First-principles data

[r2SCAN+rVV10 with HSE06 band edges] NiAl(110) coating on YF3(111): ΦBn = 3.53 eV
[r2SCAN+rVV10] P-3m1 BaMg2Sb2(10-11) on Cmcm InI(010): ideal work of separation (W_sep) = 0.444 J/m², smallest cross-interface atomic separation = 3.05 angstrom, interface dipole potential = -0.213 eV
[PET-MAD-S 1.6+D3(BJ) (machine-learned potential)] SrZnO2 in Pnma, at 12 GPa: wavenumber of the lowest-lying optical phonon at the Brillouin zone centre (negative if imaginary) = 63.60 cm⁻¹
[DFT-r2SCAN] Hf6ZnAl2 in I4/mmm: volume = 19.9 Å³ per atom
[DFT-r2SCAN] Na4Al3Si3O12Cl in P-43n (remark: signs depend on the cell's orientation): piezoelectric stress coefficient e14 = 0.24 C/m²
[DFT-r2SCAN] Zr2Fe2In in Cmmm: calculated energy band gap = 0.00 eV
[DFT-HSE06] ilmenite-type ZnMnO3: Δn at 248 nm (HSE06 bands) = 0.243, refractive index n at 248 nm from the HSE06 band structure = 2.96
[DFT-HSE06] monoclinic ZrO2 in P21/c, Mg on Zr's site next to Nb on Zr's site (remark: the host may rearrange around Mg_Zr–Nb_Zr(+1)): complex binding energy (energy cost of separating the pair) for Mg_Zr^{0} + Nb_Zr^{+1} ⇌ (Mg_Zr-Nb_Zr)^{+1} = 0.13 eV